{"compound": "Cr2N", "space_group": "No. 162", "method": "DFT-r2SCAN", "compliances at 0 K (S11 + S12) [1/TPa]": 3.21, "compliances at 0 K (S13) [1/TPa]": -1.08, "compliances at 0 K (S33) [1/TPa]": 3.86}